D03 Fe₃Si, Li_Si defect, 1 in 8 | DFT (r2SCAN) (remark: doubtful) | net magnetic moment of the simulation cell (spin only): 54.77 μ_B
Hf3PtS8 [C2/m], As substituting for S (site 3 of 4), 1 in 24 | DFT-PBEsol | net magnetic moment of the simulation cell (spin only): 1 μ_B | largest on-site spin moment: 0.539 μ_B